According to r2SCAN, AgPt$_{4}$Ca$_{5}$ (P4/mmm) has an interband contribution to ε$_{2}$ at 0.5 eV of 16, an interband contribution to ε$_{2}$ at 0.75 eV of 30, an interband contribution to ε$_{2}$ at 1 eV of 40, an interband contribution to ε$_{2}$ at 1.25 eV of 57, an interband contribution to ε$_{2}$ at 1.5 eV of 39 and an interband contribution to ε$_{2}$ at 2 eV of 13.

According to r2SCAN, Mg3In6Ga2 (I4/mmm) has an interband contribution to ε$_{2}$ at 3 eV of 13 and an interband contribution to ε$_{2}$ at 5 eV of 2.1.

According to r2SCAN, AlZnPtSr (R3m) has an interband contribution to ε$_{2}$ at 3 eV of 2.6 and an interband contribution to ε$_{2}$ at 5 eV of 4.7.

According to r2SCAN, Sc6Sn2Ge (P-62m) has an interband contribution to ε$_{2}$ at 3 eV of 11 and an interband contribution to ε$_{2}$ at 5 eV of 9.1.

At the r2SCAN level, Au$_{4}$AgPd (C2/m) shows an interband contribution to ε$_{2}$ at 0.5 eV of 55, an interband contribution to ε$_{2}$ at 0.75 eV of 25, an interband contribution to ε$_{2}$ at 1 eV of 11, an interband contribution to ε$_{2}$ at 1.25 eV of 9.2, an interband contribution to ε$_{2}$ at 1.5 eV of 10 and an interband contribution to ε$_{2}$ at 2 eV of 11.

According to r2SCAN, Ga$_{4}$InCu$_{3}$Y$_{2}$ (P-4m2) has an interband contribution to ε$_{2}$ at 0.5 eV of 68, an interband contribution to ε$_{2}$ at 0.75 eV of 34, an interband contribution to ε$_{2}$ at 1 eV of 20, an interband contribution to ε$_{2}$ at 1.25 eV of 19, an interband contribution to ε$_{2}$ at 1.5 eV of 18 and an interband contribution to ε$_{2}$ at 2 eV of 17.

At the r2SCAN level, Mn$_{5}$Nb$_{4}$Zr (P4/mmm) shows an interband contribution to ε$_{2}$ at 3 eV of 22 and an interband contribution to ε$_{2}$ at 5 eV of 14.

According to r2SCAN, Zn$_{2}$PtBaP (I4mm) has an interband contribution to ε$_{2}$ at 0.5 eV of 13, an interband contribution to ε$_{2}$ at 0.75 eV of 12, an interband contribution to ε$_{2}$ at 1 eV of 7.2, an interband contribution to ε$_{2}$ at 1.25 eV of 6.4, an interband contribution to ε$_{2}$ at 1.5 eV of 9.7 and an interband contribution to ε$_{2}$ at 2 eV of 10.

At the r2SCAN level, RhSrGe$_{3}$ (I4mm) shows an interband contribution to ε$_{2}$ at 3 eV of 16 and an interband contribution to ε$_{2}$ at 5 eV of 7.1.

According to r²SCAN+rVV10, PtNb$_{2}$Te$_{6}$ (C2/m) has an interband contribution to ε$_{2}$ at 0.5 eV of 7.4, an interband contribution to ε$_{2}$ at 0.75 eV of 6.7, an interband contribution to ε$_{2}$ at 1 eV of 10, an interband contribution to ε$_{2}$ at 1.25 eV of 18, an interband contribution to ε$_{2}$ at 1.5 eV of 14 and an interband contribution to ε$_{2}$ at 2 eV of 12.

According to r2SCAN, Pd$_{2}$Hf$_{2}$Ge (P4/mbm) has an interband contribution to ε$_{2}$ at 3 eV of 19 and an interband contribution to ε$_{2}$ at 5 eV of 8.7.

According to r2SCAN, NiY$_{2}$Se (Cmcm) has an interband contribution to ε$_{2}$ at 0.5 eV of 67, an interband contribution to ε$_{2}$ at 0.75 eV of 25, an interband contribution to ε$_{2}$ at 1 eV of 20, an interband contribution to ε$_{2}$ at 1.25 eV of 22, an interband contribution to ε$_{2}$ at 1.5 eV of 15 and an interband contribution to ε$_{2}$ at 2 eV of 10.

At the r2SCAN level, ScY$_{2}$CaAs$_{4}$ (P2/m) shows an interband contribution to ε$_{2}$ at 3 eV of 6.4 and an interband contribution to ε$_{2}$ at 5 eV of 6.6.

According to r²SCAN+rVV10, SnLa$_{6}$Se$_{3}$S$_{2}$ (C2/m) has an interband contribution to ε$_{2}$ at 3 eV of 4.4 and an interband contribution to ε$_{2}$ at 5 eV of 6.9.

According to r2SCAN, Al$_{2}$CuRh$_{4}$Ni (P4/mmm) has an interband contribution to ε$_{2}$ at 0.5 eV of 35, an interband contribution to ε$_{2}$ at 0.75 eV of 46, an interband contribution to ε$_{2}$ at 1 eV of 33, an interband contribution to ε$_{2}$ at 1.25 eV of 29, an interband contribution to ε$_{2}$ at 1.5 eV of 30 and an interband contribution to ε$_{2}$ at 2 eV of 27.

At the r2SCAN level, Nb8Ru (I4/mmm) shows an interband contribution to ε$_{2}$ at 0.5 eV of 120, an interband contribution to ε$_{2}$ at 0.75 eV of 59, an interband contribution to ε$_{2}$ at 1 eV of 42, an interband contribution to ε$_{2}$ at 1.25 eV of 32, an interband contribution to ε$_{2}$ at 1.5 eV of 28 and an interband contribution to ε$_{2}$ at 2 eV of 29.